Formula & Space group & Theory & Result \\
\hline
sodium disilicate & P4/mmm & DFT-PBE & unit cell volume (9 atoms) 89.57 Å³ \\
Sc$_{3}$InS$_{6}$ & R3 & PET-OMat-S (machine-learned potential) & unit cell volume (hexagonal axes, Z = 3) 652.3 Å³ \\
Ti$_{5}$Rh$_{6}$In & P2/m & r2SCAN+rVV10 & unit cell volume (12 atoms) 178.7 Å³ \\
CaPbTi2O5Se & Amm2 & DFT-r2SCAN & unit cell volume (20 atoms) 310.6 Å³; volume per atom 15.53 Å³ \\
Rh$_{4}$SiP & R-3m & DFT-r2SCAN & unit cell volume (hexagonal axes, Z = 3) 254.7 Å³; volume per atom 14.15 Å³ \\
BaAu$_{4}$Zn$_{6}$ & P-6m2 & DFT-r2SCAN & unit-cell volume 206.8 Å³; number of formula units Z 1 \\
Ba2ScBiO6 & R-3 & optPBE-vdW & conventional cell volume (hexagonal axes) 456.9 Å³; number of atoms in the cell 30 \\
Hf$_{15}$SiO$_{32}$ & P1 & DFT-r2SCAN & unit cell volume (Z = 1) 548.6 Å³ \\
Cs3YTa2O8 & P-3m1 & DFT-r2SCAN & volume of the conventional unit cell (Z = 1) 289.1 Å³; volume per atom 20.65 Å³ \\
HfZr$_{3}$TiTcSe$_{12}$ & P1 & r2SCAN+rVV10 & volume of the unit cell 438.7 Å³; number of formula units Z 1 \\
orthorhombic copper germanate & Pmma & r2SCAN+U+rVV10 & unit cell volume (10 atoms) 116.4 Å³; volume per atom 11.64 Å³ \\
Y$_{2}$Ge & P-62m & DFT-r2SCAN & unit cell volume 232.6 Å³; number of atoms in the cell 9 \\